Within r2SCAN+rVV10, tetragonal LaOCl(001) on a cubic Cu2O(110) substrate is found to have a d_min (film–substrate) of 2.20 Å and an interface dipole potential of -0.904 eV.
Ba3Zn8In3 (Immm, No. 71) was studied in r2SCAN, where its R at λ = 450 nm equals 65 %, its R at λ = 550 nm equals 67 %, its R at λ = 633 nm equals 68 % and its R at λ = 650 nm equals 68 %.
Within HSE06+SOC, conduction-band electrons in BaSeO3 (P2_1/m, No. 11) is found to have a S at carrier concentration 1e+18 cm⁻³ and T = 300 K of -586 μV/K, a S at carrier concentration 1e+19 cm⁻³ and T = 300 K of -389 μV/K, a S at carrier concentration 1e+20 cm⁻³ and T = 300 K of -204 μV/K and a S at carrier concentration 1e+21 cm⁻³ and T = 300 K of -78 μV/K.
amorphous AsSbTeSe (atomic ratio As:Sb:Te:Se = 17:13:26:44) was studied in r2SCAN+rVV10 (remark: a learned potential made the glass), where its average As Born effective charge Z* equals 1.94 e, its average Sb Born effective charge Z* equals 3.10 e, its average Se Born effective charge Z* equals -1.78 e and its average Te Born effective charge Z* equals 0.03 e.
Sr4Zr4O11 (P1) was studied in r2SCAN, where its 4d-projected electron count per Zr site in the occupied bands equals 1.9, its normalized first moment of the occupied Zr 4d projected density of states about the VBM equals -6.05 eV, its 2p-projected electron count per O site in the occupied bands equals 5.1 and its normalized first moment of the occupied O 2p projected density of states about the VBM equals -5.26 eV.
Within r2SCAN+rVV10 with HSE06 band edges, F-43m ScPtSb(110) on P42/mnm SnO2(110) is found to have a valence band offset of the film with respect to the substrate of 3.62 eV and a conduction band offset of the film with respect to the substrate of 1.54 eV.
LuAg5F8 (I-4, No. 82) was studied in HSE06, where its theoretical band gap equals 2.5 eV.
ordered Hf0.5Ti0.5AsTe (Imm2, No. 44) was studied in r2SCAN, where its ⟨V_Bader⟩(Hf) equals 13.9 Å^3, its ⟨V_Bader⟩(Ti) equals 10.7 Å^3, its ⟨V_Bader⟩(As) equals 23.2 Å^3 and its ⟨V_Bader⟩(Te) equals 28.7 Å^3.
The point defect Te_Bi in LaBi3Te6 (P2_1/m, No. 11) (site multiplicity 2, Wyckoff letter e, coordinates 0.96 0.25 0.7) was studied in HSE06 (remark: further charges may be stable), where its (1+/1−) level relative to the valence band maximum equals 0.61 eV and its (1+/1−) level's depth below the conduction band minimum equals 0.52 eV.
Within r2SCAN, CaLa3Pt2 (Pmc2_1, No. 26) is found to have a N(EF) including spin-orbit coupling of 0.87 per eV per atom and a cohesive energy Ec including the spin-orbit interaction of 4.85 eV atom⁻¹.
Within r2SCAN, cubic Zr2C (Fd-3m) is found to have an rms vibrational amplitude of zirconium along a single axis at T = 298 K of 0.060 Å and an rms vibrational amplitude of carbon along a single axis at T = 298 K of 0.070 Å.
Within HSE06+SOC, Zr2Ni2GaSb (I-42d, No. 122) is found to have an intrinsic conductivity normalised by the relaxation time τ at 600 K of 0.015 ×10¹⁸ per Ω m s and an intrinsic conductivity normalised by the relaxation time τ at 900 K of 0.29 ×10¹⁸ per Ω m s.
La3Ag3Ga2 (Cmcm, No. 63) was studied in r2SCAN, where its intraband plasma frequency equals 2.47 eV, its r.m.s. Fermi speed equals 2.38 ×10⁵ m/s, its product of resistivity and mean free path equals 21.5 ×10⁻¹⁶ Ω m², its ωp,min equals 2.21 eV, its ωp,max equals 2.89 eV and its ρ0λ along the best axis equals 16.5 ×10⁻¹⁶ Ω m².
Within r2SCAN, Co8Ir (I4/mmm, No. 139) is found to have a modulus of rigidity of 104 GPa, a Young's modulus of elasticity of 268 GPa, a Poisson ratio (ν) of 0.29, a calculated density of 10.8 g/cm3, a bulk modulus of elasticity of 213 GPa and an A^U of 1.4.
Co5Ge3 (Cmmm, No. 65) was studied in r2SCAN, where its shortest Co–Ge bond length equals 2.32 Å and its NN Co–Co separation equals 2.48 Å.
Within r2SCAN, the neutral point defect Al_N in Y9Al3N2 (P-3m1, No. 164) (vs. pure elements, 28 atoms/cell) is found to have an E_f of 7.6 eV.
Within r2SCAN, Co3Zn2Ge (C2/m, No. 12) is found to have a net magnetic moment μ of 0.0 μ_B/atom.
Y2TeO6 (P21/c) (at 300 K) was studied in r2SCAN, where its median group velocity vg of the heat carriers in the most thermally resistive direction equals 2.1 km s⁻¹ and its median τ of heat-carrying phonons along the direction of lowest κ equals 8.3 ps.
Within r2SCAN, Cs5IrO6 (C2/m, No. 12) is found to have an absolute local spin moment on Ir including SOC of 0.69 μ_B and a net spin moment with SOC of 1.84 μB per formula unit.
PbGe4 (R3m, No. 160) was studied in PET-OMat-S (machine-learned potential), where its B0 equals 45 GPa.
Within r2SCAN, YZn4Ga2 (Cmmm, No. 65) is found to have a stiffness coefficient c44 of 55.1 GPa, a stiffness coefficient c55 of 47.3 GPa and a stiffness coefficient c66 of 44.8 GPa.
Within HSE06, C on O's site in amorphous HfO2 (remark: this method missed its lab check; a learned potential made the glass) is found to have a standard deviation over sites of the vertical charge transition level above the VBM, charge +1 to +2 of 0.41 eV, a standard deviation over sites of the vertical charge transition level above the VBM, charge +1 to 0 of 0.38 eV, a standard deviation over sites of the vertical charge transition level above the VBM, charge 0 to +1 of 0.44 eV, a standard deviation over sites of the vertical charge transition level above the VBM, charge -1 to 0 of 0.13 eV, a standard deviation over sites of the vertical charge transition level above the VBM, charge -1 to -2 of 0.30 eV and a standard deviation over sites of the vertical charge transition level above the VBM, charge -2 to -1 of 0.38 eV.
CuGaF6 (C2/m, No. 12) was studied in r2SCAN+rVV10, where its average electron effective mass equals 16.00 m_e.
Within HSE06, K6Fe2O5 (Cm, No. 8) is found to have a magnitude of the largest Fe magnetic moment within atomic spheres of 3.27 μ_B and a magnitude of the largest O magnetic moment within atomic spheres of 0.15 μ_B.
Within r2SCAN shifted to the HSE06 gap, Rb3KRu2O8 (P-3m1) is found to have a theoretical absorption onset relative to the band gap of 0.06 eV, a photon energy at which the direct absorption coefficient reaches 10 μm⁻¹ of 2.84 eV, a direct-transition absorption coefficient α(589 nm) of 0.00 per μm and an ideal solar cell efficiency for a 0.5 μm thick absorber with direct absorption only of 5.9 %.
C4H14CuK2N6O8 (P2_1/c, No. 14) was studied in r2SCAN+rVV10, where its 3p-projected electron count per K site in the occupied bands equals 6.0, its normalized first moment of the occupied K 3p projected density of states about the VBM equals -12.83 eV, its 3d-projected electron count per Cu site in the occupied bands equals 9.3, its normalized first moment of the occupied Cu 3d projected density of states about the VBM equals -2.50 eV, its 2p-projected electron count per C site in the occupied bands equals 1.5 and its normalized first moment of the occupied C 2p projected density of states about the VBM equals -6.93 eV.
Within r2SCAN, Sc2CoIrGa4 (Amm2, No. 38) is found to have a normalized volume derivative of the magnetic moment, (V/M)(dM/dV) of 5.94.
Within r2SCAN+rVV10, C21H15NS (P-1, No. 2) is found to have a cell volume per atom of 10 Å³ per atom.
Within r2SCAN, CaMg5Pd2 (Immm, No. 71) is found to have a stiffness coefficient c11 of 61.0 GPa, a stiffness coefficient c12 of 37.1 GPa, a stiffness coefficient c13 of 41.7 GPa, a stiffness coefficient c22 of 93.6 GPa, a stiffness coefficient c23 of 33.1 GPa and a stiffness coefficient c33 of 63.7 GPa.
Within r2SCAN+rVV10, BaAg4Sb3 (P4/mmm, No. 123) is found to have an interband ε2 at 3 eV of 15 and an interband ε2 at 5 eV of 6.2.
Ba2RhPt3Sn4 (P-4m2, No. 115) was studied in r2SCAN, where its real part of the relative permittivity at 633 nm equals -7.3 and its imaginary part of the dielectric function at 633 nm equals 14.
LaNiIr2 (R-3m, No. 166) was studied in r2SCAN, where its interband ε2 at 3 eV equals 15 and its interband ε2 at 5 eV equals 8.5.